Calculated properties

Task: estimate the HSE06 result for BaMgAsBr (space group P4/nmm).
Answer: calculated band gap 1.83 eV

Task: estimate the HSE06 result for Mg3Pt2ZnSi2 (space group P3m1).
Answer: calculated band gap 0.00 eV